DFT results

1. Ti5CuZn4 in Pmma: r2SCAN C44 30.3 GPa, C55 41.7 GPa, C66 64.9 GPa
2. orthorhombic EuSeO4 in Cmcm, No. 63: r2SCAN Bader volume averaged over Eu sites 19.4 Å^3, Bader volume averaged over Se sites 8.7 Å^3, Bader volume averaged over O sites 17.0 Å^3
3. NaSr3MoO6 in C2/c: r²SCAN+U mean net atomic charge of Na from Bader analysis 0.86 e, mean net atomic charge of Sr from Bader analysis 1.59 e, mean net atomic charge of Mo from Bader analysis 2.57 e, mean net atomic charge of O from Bader analysis -1.37 e
4. cubic HfFe4Cu in F-43m, No. 216: PBEsol+DMFT maximum PM-phase persistent d-shell moment 1.350 μB, maximum instantaneous local moment of a d shell 2.163 μB, quasi-particle mass in units of the bare band mass 3.138
5. orthorhombic NaHg in Cmcm, No. 63: r2SCAN VLT (10 nm film) 72 %, hyperbolic window width 0.00 eV, interband ε_2 averaged over 800–2500 nm 31
6. beta-tellurium(IV) oxide, conduction electrons: HSE06+SOC Seebeck coefficient at 300 K and a carrier concentration of 1e+18 cm⁻³ -527 μV K⁻¹, Seebeck coefficient at 300 K and a carrier concentration of 1e+19 cm⁻³ -332 μV K⁻¹, Seebeck coefficient at 300 K and a carrier concentration of 1e+20 cm⁻³ -161 μV K⁻¹, Seebeck coefficient at 300 K and a carrier concentration of 1e+21 cm⁻³ -49 μV K⁻¹
7. SrAu5Al in I-4m2: r2SCAN nearest-neighbour Au–Al distance 2.66 angstrom, minimum Au–Au interatomic distance 2.81 angstrom, nearest-neighbour Sr–Au distance 3.09 angstrom
8. triclinic Cu2Fe3Sb(PO4)6 in P1, No. 1: r²SCAN+U absolute value of the spin moment μ_S at the Cu site (SOC included) 0.77 μB, absolute value of the spin moment μ_S at the Fe site (SOC included) 4.01 μB, net spin moment μ_S from a spin-orbit calculation 5.00 μB per formula unit
9. TaNbIn in I4mm: optB86b-vdW (remark: doubtful: it includes the strain energy of another functional's geometry) formation enthalpy 0.1 eV/atom
10. monoclinic CsRb3Cl8 in Cm, No. 8: DSH calculated minimum vertical band gap 4.976 eV
11. rhombohedral Al7P3As2Sb2 in R3m, No. 160: PBEsol elastic stiffness constant C44 32.03 GPa, ν_H 0.274, Vickers hardness (empirical model) 5.665 GPa, aggregate compressional wave velocity V_P 5.934 km s⁻¹, v_t (polycrystal) 3.313 km s⁻¹, elastic Debye temperature θ_D 383.8 K
12. orthorhombic ZrMoSi in Pnma, No. 62: HSE06 (remark: doubtful: it includes the strain energy of another functional's geometry) formation enthalpy -0.8 eV/atom
13. WMoRuNi in Pmm2: WC calculated E_gap 0.0 eV
14. orthorhombic Nb6Mo5Co in Immm, No. 71: r2SCAN ρ × λ (worst axis) 15.5 ×10⁻¹⁶ Ω m²
15. CsCeS2 in R-3m: r²SCAN+rVV10 shifted to the HSE06 gap ordinary-ray index of refraction at a wavelength of 589 nm 2.10, refractive index n in the crystallographic c direction at λ = 589 nm 2.01
16. tetragonal Ti2Co in I4/mcm, No. 140: HSE06 formation enthalpy -0.1 eV/atom